Formula	Symmetry	Case	Functional	Remark	Result
TiIr0.75Zn2.25	Pm-3m	random alloy	r2SCAN meta-GGA	-	average nearest-neighbor distance d(Ti–Ir) 2.68 Å; average nearest-neighbor distance d(Ti–Zn) 2.76 Å; mean nearest-neighbour Ir–Ir distance 2.82 Å; average nearest-neighbor distance d(Ir–Zn) 2.72 Å; mean nearest-neighbour Zn–Zn distance 2.74 Å
Cu2CdSnTe1.5S2.5	I-42m	disordered solid solution	r2SCAN+rVV10	-	average nearest-neighbor distance d(Cu–Te) 2.58 Å; average nearest-neighbor distance d(Cu–S) 2.31 Å; average nearest-neighbor distance d(Cd–Te) 2.80 Å; average nearest-neighbor distance d(Cd–S) 2.56 Å; average nearest-neighbor distance d(Sn–Te) 2.74 Å; average nearest-neighbor distance d(Sn–S) 2.47 Å
SiS0.222Se1.778	Ibam	random alloy	r2SCAN+rVV10	-	average nearest-neighbor distance d(Si–S) 2.14 Å; average nearest-neighbor distance d(Si–Se) 2.28 Å
Cr2Ga0.75Ge0.25C	P6_3/mmc	disordered solid solution	r2SCAN meta-GGA	-	average nearest-neighbor distance d(Cr–Ga) 2.68 Å; average nearest-neighbor distance d(Cr–Ge) 2.66 Å; mean nearest-neighbour Ga–Ga distance 2.95 Å; average nearest-neighbor distance d(Ga–Ge) 2.99 Å; mean nearest-neighbour Ge–Ge distance 3.04 Å
Mg0.743Hg0.257Te	F-43m	disordered solid solution	r2SCAN+rVV10	-	average nearest-neighbor distance d(Hg–Te) 2.83 Å; average nearest-neighbor distance d(Mg–Te) 2.79 Å
Sr2V0.733Rh0.267O4	I4/mmm	disordered solid solution	r2SCAN+U	-	average nearest-neighbor distance d(V–O) 1.92 Å; average nearest-neighbor distance d(Rh–O) 2.02 Å
Hf0.128W0.872S2	R3m	disordered solid solution	r2SCAN+rVV10	The semilocal gap was 0.10 eV narrower at other k-points than at the end members' valleys, so the gap is too wide by about that	average nearest-neighbor distance d(W–S) 2.41 Å; average nearest-neighbor distance d(Hf–S) 2.51 Å
Ca1.5Y0.5Ru2O7	Fd-3m	disordered solid solution	r2SCAN meta-GGA	-	average nearest-neighbor distance d(Y–O) 2.16 Å; average nearest-neighbor distance d(Ca–O) 2.22 Å
V3Si0.25Sb0.75	Pm-3n	random alloy	r2SCAN meta-GGA	-	average nearest-neighbor distance d(V–Si) 2.64 Å; average nearest-neighbor distance d(V–Sb) 2.74 Å